Computed values

1. rock-salt ZnO (space group Fm-3m): revTPSS unit-cell volume 78.61 Å³, number of atoms in the cell 8
2. Ta2N (space group P-3m1): r2SCAN unit cell volume 40.05 Å³, number of formula units Z 1, volume per atom 13.35 Å³
3. EuIr2As2 (space group I4/mmm): PBE volume of the unit cell 197.5 Å³, number of formula units Z 2, volume per atom 19.75 Å³
4. GeSi₃ (space group P3m1): LDA cell volume V 81.22 Å³, number of formula units Z 1, volume per atom 20.31 Å³
5. Zn3ScS4 (space group Cmmm): r²SCAN+rVV10 unit cell volume 269.5 Å³, number of formula units Z 2
6. TiAl3 (space group Fmmm): PET-OMAD-S (machine-learned potential) unit cell volume 249.5 Å³, number of atoms in the cell 16
7. Cs₂Ni₄Se₃S (space group Amm2): GAM unit-cell volume 486.9 Å³, number of formula units Z 2
8. InPS2Se2 (space group P1): rev-vdW-DF2 unit cell volume 157.8 Å³, number of atoms in the cell 6, volume per atom 26.30 Å³
9. zincblende AlP: r²SCAN+D3(BJ) unit cell volume (Z = 4) 161.9 Å³
10. PtSeS (space group P3m1): r2SCAN unit-cell volume (3 atoms) 64.71 Å³
11. RbIF8 (space group I4mm): r2SCAN volume of the unit cell 312.0 Å³, number of formula units Z 2, volume per atom 15.60 Å³
12. V₅Pd (space group Cmmm): r2SCAN cell volume V 162.8 Å³, number of atoms in the cell 12, volume per atom 13.57 Å³
13. La₄YGa₅ (space group P4/mmm): r2SCAN conventional cell volume 259.4 Å³, number of formula units Z 1
14. LaBi (space group Fm-3m): r²SCAN+rVV10 unit cell volume (Z = 4) 292.1 Å³
15. L10 FePd: r2SCAN volume of the conventional unit cell 27.40 Å³, number of formula units Z 1, volume per atom 13.70 Å³
16. ZnAl2Se2S2 (space group P-4): r2SCAN volume of the unit cell 314.2 Å³, number of atoms in the cell 14